Calculated properties

According to r²SCAN+rVV10, the Al(111) (Fm3̄m)/VH₂(111) (Fm3̄m) interface has a work of interfacial separation of 1.84 J/m^2, a shortest distance across the interface of 1.86 angstrom and a Φ(Al) − Φ(VH₂) of -0.391 eV.
At the r²SCAN+D4 level, ordered Ga₀.₅In₀.₅As₀.₅Sb₀.₅ (space group P3m1, no. 156) shows an E_form of -0.3 eV per atom.
At the r²SCAN with HSE06 band edges level, the Mg_{Cu} defect in CuHfInS₄ (space group Imma, no. 74) (in the growth environment that most promotes this defect) (remark: further charges may be stable) shows a defect formation energy at the valence band maximum (q = +1) of -1.00 eV and a defect formation energy at the valence band maximum (q = 0) of 0.28 eV.
At the r²SCAN+rVV10 level, Cl₆CsNaNp (space group P3̄1c, no. 163) shows a net magnetization of 0.3 μB per atom.
At the r²SCAN level, BiCGeSc₄ (space group Cmcm, no. 63) shows a color coordinate L* of 72, a colour parameter a* of -1, a CIELAB yellow-blue coordinate b* of 3 and a chroma in the CIE L*a*b* colour space of 3.
According to GGA-PBEsol, IrSiZr (space group Pnma, no. 62) has a logarithmically averaged phonon energy ħω_log of 17.7 meV, a clean-limit London penetration depth of 85 nm, a coherence length ξ of the defect-free superconductor of 101 nm, a relative width of the superconducting gap distribution on the Fermi surface of 29 % and an electron–phonon coupling constant times mean square phonon energy of 293 meV².
According to r²SCAN, AgIn₅Mg₆ (space group Cmmm, no. 65) has an absorption cross section per unit volume of a small sphere in water from 400 to 700 nm of 6.3 μm²/μm³ and an absorption cross section per unit volume of a small sphere in water from 700 to 1350 nm of 2.7 μm²/μm³.
According to r²SCAN+rVV10, the LiCl(100) (Fm3̄m)/SrO(100) (Fm3̄m) interface, coincidence cell 2 has a work of interfacial separation of 0.370 J/m^2, a shortest distance across the interface of 1.87 angstrom and an interfacial dipole of 1.02 eV.
At the r²SCANh level, Cu₂NdO₄ (space group C2/c, no. 15) (remark: 4f moments left out) shows a net magnetization of 0.0 μB per atom.
According to r²SCAN+U, FeGeO₄Zn (space group P4₁22, no. 91) has an E above hull of 6 meV atom⁻¹ and a calculated density of 5.80 g/cm3.
At the r²SCAN+rVV10 level, CdCl₂I₂In₂ (space group C2/m, no. 12) shows a Cd-site V_zz of -1.97 ×10²¹ V/m², an electric field gradient asymmetry η at the cadmium nucleus of 0.28, an In-site V_zz of -4.74 ×10²¹ V/m², an electric field gradient asymmetry η at the indium nucleus of 0.51, an In quadrupolar coupling magnitude of 88.6 MHz and a highest-frequency In NQR line of 14.4 MHz.
According to rVV10, PS₂Ti₂ (space group R3̄m, no. 166) has a DOS near E_F (about ±0.4 eV) of 0.503 states/eV per atom.
According to r²SCAN, CuO₉Sr₃Ta₂ (space group C2/m, no. 12) has an electron density-of-states effective mass of 5.9 mₑ, a conduction-band effective DOS at 300 K of 3.6e+20 cm^-3, a splitting between the lowest CB and the next like-spin CB of 1.59 eV, a hole effective mass m_p* of 1.7 mₑ, a m*_DOS,h of 5.0 mₑ and a N_V (300 K) of 2.8e+20 cm^-3.
At the r²SCAN + SOC level, AgCaLaSeTe₂ (space group Cmcm, no. 63) shows a magnitude of the valence-band spin splitting of 0.00 meV, a linear-in-k valence-band spin-splitting parameter of 0.00 eV Å, a spin splitting of the conduction band of 0.00 meV and a conduction-band spin-splitting coefficient α of 0.00 eV Å.
According to r²SCAN+rVV10, the Os(0001)/BeO(112̄0) (wurtzite structure) interface (remark: this method failed a lab check: a work of adhesion's change between two substrates) has a work of separation (WoS) of 1.09 J/m^2, an adhesion work (no more than twice the surface energy of the metal) of 1.09 J/m^2 and a Young–Dupré contact angle of 134 degrees.
According to r²SCAN, NaDyS2 (space group R-3m) has a per cent change in a-axis length for a unit-cell volume change of 1 per cent of 0.25 and a percent expansion of the c axis for 1% volume expansion of 0.50.